Calculated properties

| Formula | Space group | Functional | Result |
|---|---|---|---|
| Ra4TeSH4 | Cmmm | r2SCAN0 | volume of the unit cell 548.2 Å³; number of formula units Z 2; volume per atom 27.41 Å³ |
| AuPo2Cl | Cmcm | r2SCAN+rVV10 | volume of the unit cell 457.9 Å³; number of atoms in the cell 16 |
| NbFeAs | F-43m | revTPSS | volume of the unit cell (Z = 4) 179.4 Å³ |
| B5N3As2 | Cm | GFN1-xTB (tight binding) | volume of the unit cell (20 atoms) 172.4 Å³ |
| LiZnN | F-43m | r²SCAN | volume of the unit cell 115.6 Å³; number of formula units Z 4; volume per atom 9.630 Å³ |
| YBa2Ag3O6 | P4/mmm | r²SCAN | volume of the unit cell 204.5 Å³; number of atoms in the cell 12 |
| PdIr3Ge2 | P-6m2 | BEEF-vdW | volume of the unit cell (Z = 1) 89.77 Å³; volume per atom 14.96 Å³ |
| rock-salt ZrC | - | r2SCAN+rVV10 | volume of the unit cell (8 atoms) 104.0 Å³ |
| Mn4InAlC2 | P-6m2 | GGA-PBE | volume of the unit cell 95.73 Å³; number of atoms in the cell 8; volume per atom 11.97 Å³ |
| BaAl2TiO6 | R32 | SevenNet-l3i5 (machine-learned potential) | volume of the unit cell (hexagonal axes) 331.7 Å³; number of atoms in the cell 30 |
| Sr4SiGeO8 | Cmmm | GGA-PBEsol | volume of the unit cell 346.0 Å³; number of formula units Z 2; volume per atom 12.36 Å³ |
| Ni2Au3Zn2Ga | P4/nmm | r²SCAN | volume of the unit cell 227.5 Å³; number of atoms in the cell 16 |